Calculated properties

La4SeS3Po2 (Cm) by r²SCAN => longitudinal sound velocity v_l (polycrystalline) 3.714 km s⁻¹, S-wave velocity of the polycrystalline material 1.922 km s⁻¹, Θ_D (elastic) 201.7 K